When tetragonal Pt5TaZn4 (space group P4/mmm) is calculated with r2SCAN meta-GGA, the Bader partial charge averaged over Ta sites is 1.30 e, the Bader partial charge averaged over Pt sites is -0.78 e and the Bader partial charge averaged over Zn sites is 0.64 e.

When orthorhombic As2CaLi4P2Yb2 (space group Immm) is calculated with r2SCAN meta-GGA, the Bader partial charge averaged over Li sites is 0.85 e, the Bader partial charge averaged over Ca sites is 1.40 e, the Bader partial charge averaged over Yb sites is 1.43 e, the Bader partial charge averaged over As sites is -2.21 e and the Bader partial charge averaged over P sites is -1.61 e.

When tetragonal Au5Ba2Si2 (space group P4/mmm) is calculated with r2SCAN meta-GGA, the Bader partial charge averaged over Ba sites is 1.42 e, the Bader partial charge averaged over Au sites is -0.93 e and the Bader partial charge averaged over Si sites is 0.91 e.

When TaRhTe4 (space group Pmn21) is calculated with r²SCAN+rVV10, the Bader partial charge averaged over Rh sites is -0.29 e, the Bader partial charge averaged over Ta sites is 1.40 e and the Bader partial charge averaged over Te sites is -0.28 e.

When triclinic Mg2MnMoO6 (space group P1) is calculated with r²SCAN+U, the Bader partial charge averaged over Mg sites is 1.76 e, the Bader partial charge averaged over Mn sites is 1.82 e, the Bader partial charge averaged over Mo sites is 2.66 e and the Bader partial charge averaged over O sites is -1.33 e.

When orthorhombic CaCuSr (space group Cmcm) is calculated with r2SCAN meta-GGA, the Bader partial charge averaged over Sr sites is 0.64 e, the Bader partial charge averaged over Ca sites is 0.73 e and the Bader partial charge averaged over Cu sites is -1.37 e.

When orthorhombic FNpO4P (space group Pnma) is calculated with r²SCAN+U, the Bader partial charge averaged over Np sites is 2.80 e, the Bader partial charge averaged over P sites is 3.89 e, the Bader partial charge averaged over O sites is -1.49 e and the Bader partial charge averaged over F sites is -0.75 e.

We ran r2SCAN meta-GGA on monoclinic InO6RuSr2 (space group P21/c) and found that its Bader partial charge averaged over Sr sites is 1.63 e, its Bader partial charge averaged over In sites is 1.99 e, its Bader partial charge averaged over Ru sites is 2.14 e and its Bader partial charge averaged over O sites is -1.23 e.

We ran r²SCAN+U on monoclinic F8In2NaW (space group C2/m) and found that its Bader partial charge averaged over Na sites is 0.92 e, its Bader partial charge averaged over In sites is 1.25 e, its Bader partial charge averaged over W sites is 2.71 e and its Bader partial charge averaged over F sites is -0.77 e.

When Sb2Te3 (space group Fdd2) is calculated with r²SCAN+rVV10, the Bader partial charge averaged over Sb sites is 0.56 e and the Bader partial charge averaged over Te sites is -0.37 e.

We ran r2SCAN meta-GGA on tetragonal Al4Ca2Cu3Zn (space group P-4m2) and found that its Bader partial charge averaged over Ca sites is 1.38 e, its Bader partial charge averaged over Cu sites is -1.85 e, its Bader partial charge averaged over Zn sites is -1.07 e and its Bader partial charge averaged over Al sites is 0.96 e.

We ran r²SCAN+U on monoclinic Cu2F9PdTl3 (space group C2) and found that its Bader partial charge averaged over Tl sites is 0.89 e, its Bader partial charge averaged over Cu sites is 1.42 e, its Bader partial charge averaged over Pd sites is 1.30 e and its Bader partial charge averaged over F sites is -0.76 e.

We ran r2SCAN meta-GGA on Ca2AgGeSi2 (space group Fmmm) and found that its Bader partial charge averaged over Ca sites is 1.42 e, its Bader partial charge averaged over Ag sites is -0.75 e, its Bader partial charge averaged over Ge sites is -1.00 e and its Bader partial charge averaged over Si sites is -0.54 e.

We ran r²SCAN+U on cubic F12K4NaNi3 (space group Im-3m) and found that its Bader partial charge averaged over K sites is 0.90 e, its Bader partial charge averaged over Na sites is 0.90 e, its Bader partial charge averaged over Ni sites is 1.57 e and its Bader partial charge averaged over F sites is -0.77 e.

We ran r²SCAN+U+rVV10 on monoclinic Cl4LiMnRb (space group P21/m) and found that its Bader partial charge averaged over Rb sites is 0.87 e, its Bader partial charge averaged over Li sites is 0.89 e, its Bader partial charge averaged over Mn sites is 1.46 e and its Bader partial charge averaged over Cl sites is -0.80 e.

We ran r²SCAN+rVV10 on Rb2Y2US6 (space group C2/m) and found that its Bader partial charge averaged over Rb sites is 0.82 e, its Bader partial charge averaged over Y sites is 2.03 e, its Bader partial charge averaged over U sites is 2.14 e and its Bader partial charge averaged over S sites is -1.31 e.